We ran r2SCAN+rVV10 on amorphous Hf75Si25 oxide (remark: a learned potential made the glass) and found that its vibrational entropy (300 K) is 2.25 k_B per atom and its E_ZPE is 76.7 meV atom⁻¹.

We ran PBEsol+DMFT on monoclinic Co2Ag2CuIr [C2/m, #12] and found that its linear specific heat coefficient γ is 102.90 mJ/(mol K²).

We ran r2SCAN, harmonic on ScRu3Be2Al6 [P6/mmm] and found that its ω_upper/ω_lower of the lowest phonon gap (r2SCAN, 1 if none) is 1.08, its zero-point energy (ZPE) calculated with r2SCAN is 52.0 meV atom⁻¹ and its r²SCAN-calculated S_vib at 298 K is 270 J/(mol K).

When orthorhombic Ti3PdN [Cmcm, #63] is calculated with r2SCAN, the ΔE_hull is 17 meV atom⁻¹, the E_coh is 5.69 eV atom⁻¹, the Fermi-level density of states is 0.69 per eV per atom, the unrenormalised electronic heat capacity coefficient is 8.15 mJ/(mol K²) and the mass density is 6.42 g/cm^3.

When hexagonal Nb6FeGa2 [P-62m, #189] is calculated with r2SCAN, the ΔE_hull is 53 meV atom⁻¹, the E_coh is 5.64 eV atom⁻¹, the Fermi-level density of states is 0.60 per eV per atom, the unrenormalised electronic heat capacity coefficient is 12.78 mJ/(mol K²) and the mass density is 8.33 g/cm^3.

When orthorhombic MnCr2SbO8 [Cmmm, #65] is calculated with r2SCAN+U, the ΔE_hull is 19 meV atom⁻¹, the Fermi-level density of states is 0.17 per eV per atom, the unrenormalised electronic heat capacity coefficient is 4.7 mJ/(mol K²), the mass density is 5.62 g/cm^3 and the formation energy per atom including spin-orbit coupling is -1.954 eV atom⁻¹.

When hexagonal La3CoGa3Ge2 [P-62m, #189] is calculated with r2SCAN, the ΔE_hull is 105 meV atom⁻¹, the E_coh is 4.32 eV atom⁻¹, the Fermi-level density of states is 0.38 per eV per atom, the unrenormalised electronic heat capacity coefficient is 8.19 mJ/(mol K²) and the mass density is 6.92 g/cm^3.

When hexagonal Ti3Ir2CoAl3 [P-62m, #189] is calculated with PBEsol+DMFT, the linear specific heat coefficient γ is 20.124 mJ/(mol K²).